DFT results

Formula  Symmetry  Case  Method  Calculated energy gap of the photodiode's absorbing layer [eV]
RuPSe  P21/c  -  HSE06, with r2SCAN's spin-orbit correction  0.82
tetragonal Ge31Si  P-42m  -  HSE06, with r2SCAN's spin-orbit correction  0.68
monoclinic ScSbO4  P2/c  wavelength: 193, thickness: 2000, diameter: 80, bias: 5, gap: HSE06, bands: semilocal  HSE06, with r2SCAN's spin-orbit correction  4.77